## LiLaBi$_2$O$_7$ [I$\bar{4}$m2]
MACE-MPA-0 (machine-learned potential) results
unit cell volume (Z = 2): 347.4 Å³
volume per atom: 15.79 Å³

## MgPb$_5$Se$_2$Te$_4$ [P3m1]
PET-OMat-S (machine-learned potential) results
conventional cell volume: 477.2 Å³
number of atoms in the cell: 12

## PdSnAs [P2$_1$/c]
DFT-r2SCAN results
cell volume (Z = 4): 245.9 Å³
volume per atom: 20.49 Å³

## hexagonal boron nitride
rev-vdW-DF2 results
volume of the conventional unit cell: 35.72 Å³
number of formula units Z: 2

## Li6Bi2SC4O16 [Fd-3]
MACE-MPA-0 (machine-learned potential) results
unit cell volume (Z = 8): 2637 Å³

## Ge$_2$Si [P$\bar{3}$m1]
DFT-PBE results
unit cell volume: 136.1 Å³
number of formula units Z: 2

## MgY$_2$Cu [P4/mmm]
DFT-HSE06 results
cell volume V (Z = 1): 99.14 Å³

## Pt2CuAl [Pmmm]
r²SCAN+SOC results
unit cell volume: 54.90 Å³
number of formula units Z: 1
volume per atom: 13.72 Å³

## Na$_6$BiSbO$_8$ [P2]
SevenNet-0 (machine-learned potential) results
volume of the unit cell (Z = 1): 211.6 Å³
volume per atom: 13.23 Å³

## Mg$_{56}$SnSi$_7$N$_{48}$ [F222]
DFT-r2SCAN results
conventional cell volume (448 atoms): 5139 Å³

## Na$_2$YAsO$_4$ [P2/m]
WC results
conventional cell volume (Z = 1): 104.4 Å³

## Mn3Fe2Ge3 [Fmmm]
rVV10 results
cell volume: 385.8 Å³
number of atoms in the cell: 32

## Ti$_4$GeB$_2$N$_2$ [P$\bar{6}$m2]
DFT-r2SCAN results
unit cell volume: 95.58 Å³
number of atoms in the cell: 9

## technetium trifluoride (TcF$_3$) [R$\bar{3}$c]
DFT-r2SCAN results
conventional cell volume (hexagonal axes): 312.7 Å³
number of formula units Z: 6
volume per atom: 13.03 Å³

## Sr$_4$N$_2$HCl [R$\bar{3}$m]
DFT-r2SCAN results
cell volume V (hexagonal axes, 24 atoms): 515.4 Å³

## MgCa [Pm$\bar{3}$m]
TPSS results
unit cell volume (Z = 1): 62.20 Å³

## K$_2$Al$_2$Se$_3$S [P1]
PET-MAD-S 1.6 (machine-learned potential) results
volume of the unit cell: 266.6 Å³
number of formula units Z: 1

## SrZn$_2$AlSi [C2]
DFT-HSE06 results
unit cell volume (Z = 2): 199.0 Å³

## Y$_2$SeS$_2$ [Pnma]
r²SCAN+rVV10 results
unit-cell volume (Z = 4): 449.0 Å³

## SrPdNi [Imma]
SevenNet-0 (machine-learned potential) results
unit cell volume: 228.2 Å³
number of atoms in the cell: 12

## KTlAgTaSe$_4$ [I222]
DFT-PBEsol results
unit cell volume (Z = 2): 419.8 Å³
volume per atom: 26.24 Å³

## Hf$_4$PdCu [P4/mmm]
DFT-PBEsol results
cell volume (Z = 1): 110.8 Å³
volume per atom: 18.46 Å³

## YSc$_2$GeC [P4/mmm]
DFT-r2SCAN results
cell volume V: 95.45 Å³
number of formula units Z: 1

## rocksalt tin(II) sulfide
DFT-r2SCAN results
volume of the unit cell: 195.8 Å³
number of formula units Z: 4
volume per atom: 24.48 Å³